Computed values

| crystal | space group | functional | result |
|---|---|---|---|
| CsKNaCl3 | P21/m | r²SCAN+rVV10 | electron effective mass in a direction tilted 7 degrees from the a axis 0.46 m_e; electron effective mass perpendicular to that direction 0.44 m_e |
| Ac(OH)2I | P21/m | r²SCAN+rVV10 | me* along [101] 0.44 m_e; me*[010] 0.45 m_e; electron effective mass at 10° from [10−1] 1.4 m_e |
| Ba3NbAs3O | No. 62 | r²SCAN+rVV10 | electron effective mass me* along the a direction 1.0 m_e; me*[010] 1.1 m_e; me*[001] 1.4 m_e |
| Na2AlCrO4 | P2/m | r²SCAN+U | me*[010] 1.4 m_e; electron effective mass in a direction tilted 2 degrees from the a axis 1.9 m_e; electron effective mass at 2° from the normal to the ab plane 6.1 m_e |
| Mg3FeO4 | P21/m | r²SCAN+U | me*[010] 3.8 m_e |
| YBe3P3 | R-3 | r2SCAN meta-GGA | me* in the ab plane 0.36 m_e; me*[001] 1.1 m_e |
| VIBr | No. 11 | r²SCAN+U+rVV10 | me*[010] 1.2 m_e; electron effective mass at 17° from [10−1] 7.0 m_e |
| AcBS3 | Pna21 | r2SCAN meta-GGA | me*[001] 1.7 m_e; electron effective mass me* along the a direction 2.0 m_e; me*[010] 3.9 m_e |
| KTlPtF6 | P-31c | r2SCAN meta-GGA | me* in the ab plane 3.6 m_e; me*[001] 3.0 m_e |
| La2Ag2O2SeS | No. 99 | r2SCAN meta-GGA | me* in the ab plane 0.34 m_e; me*[001] 0.42 m_e |
| BaMn2O4 | No. 11 | r²SCAN+U | electron effective mass me* along the a direction 0.80 m_e |
| C18H22CuN4O6 | No. 2 | r²SCAN+rVV10 | electron effective mass at 17° from the normal to the ab plane 45 m_e |